Simulation summary

Sr$_{2}$LiNTe (space group No. 123) by DFT (r2SCAN) -> electron mass (in the ab plane) 0.30 m_e, electron mass (along c) 0.27 m_e
TmDy$_{2}$Rb$_{3}$O$_{6}$ (space group No. 12) by DFT (r2SCAN) -> electron mass (along b) 0.55 m_e, electron mass (along a) 0.55 m_e, electron mass (normal to the ab plane) 0.64 m_e
BaGeS$_{3}$ (space group No. 14) by r2SCAN+rVV10 -> electron mass (along b) 0.51 m_e, electron mass (at 4° from [10−1]) 0.65 m_e, electron mass (at 29° from the normal to the bc plane) 1.7 m_e
Bi$_{2}$EuO$_{4}$Cl (space group No. 123) by DFT (r2SCAN) -> electron mass (in the ab plane) 17 m_e, electron mass (along c) 47 m_e
Mg$_{2}$Ge$_{3}$O$_{8}$ (space group No. 12) by DFT (r2SCAN) -> electron mass (along b) 0.32 m_e, electron mass (at 3° from c) 0.33 m_e, electron mass (at 3° from the normal to the bc plane) 0.43 m_e
Al2SnCl8 (space group C2/c) by r2SCAN+rVV10 -> electron mass (along b) 1.7 m_e, electron mass (along c) 1.9 m_e
Pd$_{3}$Nb$_{2}$S$_{8}$ (space group No. 55) by DFT (r2SCAN) -> electron mass (along c) 0.31 m_e, electron mass (along a) 13 m_e, electron mass (along b) 19 m_e
CuHg2GaS4 (space group I-4) by DFT (r2SCAN) -> electron mass (in the ab plane) 0.056 m_e, electron mass (along c) 0.070 m_e
BiAgCaTe$_{3}$ (space group No. 11) by r2SCAN+rVV10 -> electron mass (along b) 0.16 m_e, electron mass (at 2° from a) 0.40 m_e, electron mass (at 2° from the normal to the ab plane) 2.1 m_e
CeRbTeCl$_{2}$ (space group No. 63) by r2SCAN+rVV10 -> electron mass (along a) 0.39 m_e, electron mass (along c) 0.40 m_e
WMnO₃F₂ (space group No. 63) by r2SCAN+U -> electron mass (along a) 0.80 m_e, electron mass (along b) 7.9 m_e
FrAmS$_{2}$O$_{8}$ (space group No. 2) by DFT (r2SCAN) -> electron mass (at 9° from the normal to the bc plane) 39 m_e, electron mass (at 9° from b) 42 m_e
CrTi3(PO4)6 (space group R3) by DFT (r2SCAN) -> electron mass (in the ab plane) 31 m_e, electron mass (along c) 28 m_e
K3YPu2O9 (space group P-3m1) by DFT (r2SCAN) -> electron mass (in the ab plane) 19 m_e, electron mass (along c) 16 m_e
Sr7Ir4O19 (space group P-1) by DFT (r2SCAN) -> electron mass (at 19° from [1−10]) 22 m_e, electron mass (at 12° from [111]) 26 m_e, electron mass (at 11° from [11−1]) 35 m_e
InSbS4 (space group P2/m) by r2SCAN+rVV10 -> electron mass (at 9° from a) 0.37 m_e, electron mass (along b) 0.74 m_e, electron mass (at 9° from the normal to the ab plane) 1.2 m_e
RbCuScCl6 (space group C2) by r2SCAN+rVV10 -> electron mass (at 3° from [101]) 7.3 m_e, electron mass (along b) 8.9 m_e, electron mass (along [10−1]) 23 m_e
Na$_{6}$Si$_{2}$Se$_{7}$ (space group No. 15) by r2SCAN+rVV10 -> electron mass (at 5° from the normal to the ab plane) 0.32 m_e, electron mass (across that direction) 0.30 m_e
V$_{2}$Ag$_{2}$O$_{7}$ (space group No. 12) by DFT (r2SCAN) -> electron mass (at 2° from the normal to the ab plane) 1.0 m_e, electron mass (at 2° from a) 13 m_e, electron mass (along b) 14 m_e
heidornite (Na$_{2}$Ca$_{3}$B$_{5}$O$_{18}$S$_{2}$H$_{2}$Cl) by DFT (r2SCAN) -> electron mass (along b) 0.56 m_e, electron mass (at 7° from [10−1]) 0.57 m_e, electron mass (at 21° from the normal to the bc plane) 0.59 m_e
Rb2NbCl6 (space group I4/mmm) by r2SCAN+rVV10 -> electron mass (in the ab plane) 2.5 m_e, electron mass (along c) 1.4 m_e
C$_{10}$H$_{8}$Cl$_{2}$I$_{2}$N$_{2}$Pt (space group No. 15) by r2SCAN+rVV10 -> electron mass (at 16° from the normal to the ab plane) 5.2 m_e, electron mass (at 16° from a) 11 m_e, electron mass (along b) 11 m_e
FeAcO$_{3}$ (space group No. 74) by r2SCAN+U -> electron mass (along a) 7.6 m_e, electron mass (along c) 8.5 m_e, electron mass (along b) 12 m_e
Ba2PaScAs4 (space group P2/m) by r2SCAN+rVV10 -> electron mass (at 3° from [101]) 0.24 m_e, electron mass (along b) 0.31 m_e, electron mass (at 7° from [10−1]) 1.3 m_e
sodium magnesium phosphate (NaMgPO$_{4}$) (space group No. 62) by DFT (r2SCAN) -> electron mass (along b) 0.48 m_e, electron mass (along a) 0.49 m_e, electron mass (along c) 0.50 m_e
GaFeCu$_{2}$O$_{4}$ (space group No. 164) by r2SCAN+U -> electron mass (in the ab plane) 2.1 m_e
Rb2ReI2Br4 (space group I4/m) by r2SCAN+rVV10 -> electron mass (in the ab plane) 3.2 m_e, electron mass (along c) 6.6 m_e
Cs2B2S7 (space group C2/c) by r2SCAN+rVV10 -> electron mass (at 14° from the normal to the bc plane) 0.44 m_e, electron mass (at 14° from c) 8.1 m_e, electron mass (along b) 12 m_e
C$_{24}$H$_{18}$Cl$_{4}$Mn$_{2}$N$_{12}$ (space group No. 2) by r2SCAN+rVV10 -> electron mass (at 6° from b) 41 m_e
LaCoH6 (space group R-3m) by DFT (r2SCAN) -> electron mass (in the ab plane) 0.74 m_e, electron mass (along c) 0.82 m_e
V$_{2}$Mg$_{2}$SrO$_{8}$ (space group No. 110) by DFT (r2SCAN) -> electron mass (in the ab plane) 16 m_e, electron mass (along c) 8.0 m_e
MoZrO$_{4}$ (space group No. 12) by r2SCAN+U -> electron mass (at 28° from [101]) 1.3 m_e, electron mass (along b) 3.1 m_e, electron mass (at 11° from [10−1]) 8.0 m_e